Q: What does r2SCAN give for the O interstitial at the interface between the Ge layer and the underlying Si$_{0.25}$Ge$_{0.75}$(001) (areal density 1.59 × 10¹⁴ cm⁻²) (remark: the alloy is an ordered stand-in)?
A: The energy change on moving from the main interface site to an interstitial site in the interior of Si$_{0.25}$Ge$_{0.75}$ is -0.02 eV, the ΔE (interface interstitial minus main interface site) is 0.00 eV and the energy of an interstitial in bulk Ge relative to the main interface site is 1.79 eV.

Q: What does r2SCAN give for interfacial boron impurity on silicon lattice sites, PtSi(001) on Si(001) (areal density 0.84 × 10¹⁴ cm⁻²) (remark: another sort of site lies lower; an idealized interface; this method failed its lab check)?
A: The site energy w.r.t. the main interface site (substitutional, bulk-like Si) is 0.65 eV, the ΔE (substituting for Si in Si atomic layer 7, with respect to the main interfacial site) is 0.62 eV, the energy for Si-site substitution in the third atomic layer of Si with respect to the main interfacial site is 0.43 eV, the dopant energy on the Si lattice site in the second Si atomic layer from the interface, relative to the primary interface site is 0.27 eV, the substitutional impurity energy in the first atomic plane of silicon, referenced to the principal interfacial site is 0.00 eV and the energy at the Pt site in bulk PtSi relative to the main interface site is 0.76 eV.

Task: estimate the HSE06 result for substitutional S on Ge or Si sites at the Ge/Si(110) interface (areal density 1.59 × 10¹⁴ cm⁻²).
Answer: site energy w.r.t. the main interface site (substitutional, bulk-like Si) 0.39 eV, substitutional impurity energy in the first atomic plane of germanium, referenced to the principal interfacial site 0.00 eV, dopant energy on the Ge lattice site in the second Ge atomic layer from the interface, relative to the primary interface site 0.12 eV and site energy w.r.t. the main interface site (substitutional, bulk-like Ge) -0.01 eV

Q: What does r2SCAN give for Zn-for-Ga substitution at the Pd/GaAs interface, Pd(001) on GaAs(001) (areal density 1.56 × 10¹⁴ cm⁻²) (remark: an idealized interface; this method failed its lab check on Si and Ge)?
A: The energy at the Ga site in bulk GaAs relative to the main interface site is 0.45 eV, the energy change on moving the impurity from the main interface site to the Ga site in the 7th atomic layer of GaAs is 0.33 eV, the relative energy ΔE at the substitutional Ga site in the third atomic layer of GaAs (main interface site taken as zero) is 0.00 eV and the energy with respect to the main interfacial site when replacing gallium in the first atomic layer of GaAs is 0.16 eV.

Task: estimate the HSE06 result for La in place of Ti at the interface of Ti3SiC2(0001) on 4H-SiC(0001) (3.05×10¹⁴ per cm²) (remark: a lone dopant may differ; an idealized interface; the same calculation in r2SCAN failed its lab check on Si and Ge).
Answer: energy with respect to the main interfacial site when replacing titanium in the first atomic layer of Ti$_{3}$SiC$_{2}$ 0.00 eV and energy at the Ti site in bulk Ti$_{3}$SiC$_{2}$ relative to the main interface site -0.46 eV

Q: What does HSE06 give for nitrogen substituting for oxygen at the Au(001)/β-Ga$_{2}$O$_{3}$(100) interface (areal density 2.83 × 10¹⁴ cm⁻²) (remark: an idealized interface; the same calculation in r2SCAN failed its lab check on Si and Ge)?
A: The substitutional impurity energy on the O site in bulk β-Ga$_{2}$O$_{3}$, relative to the main interface site is 1.49 eV, the O-site impurity energy in the fifth β-Ga$_{2}$O$_{3}$ atomic layer from the interface, referenced to the main interface site is 1.31 eV and the substitutional site energy on the O site in the first atomic layer of β-Ga$_{2}$O$_{3}$, relative to the main interface site is 0.00 eV.

Task: estimate the HSE06 result for O as an interstitial at the interface of C49-TiSi2(010) on Si(001) (1.69×10¹⁴ per cm²) (remark: another sort of site lies lower; the contact is strongly strained; an idealized interface; the same calculation in r2SCAN failed its lab check).
Answer: energy of an interstitial in bulk Si relative to the main interface site 0.84 eV, ΔE (interface interstitial minus main interface site) 0.00 eV and ΔE for the interstitial in bulk C49-TiSi$_{2}$ vs. the main interface site 3.28 eV

Task: estimate the HSE06 result for Sn substituting for Si at the TiSi(001)/Si(111) interface (areal density 1.95 × 10¹⁴ cm⁻²) (remark: the contact is strongly strained; an idealized interface; the same calculation in r2SCAN failed its lab check).
Answer: site energy w.r.t. the main interface site (substitutional, bulk-like Si) 0.46 eV, energy for Si-site substitution in the third atomic layer of Si with respect to the main interfacial site 0.39 eV, substitutional impurity energy in the first atomic plane of silicon, referenced to the principal interfacial site 0.00 eV and energy at the Si site in bulk TiSi relative to the main interface site 1.08 eV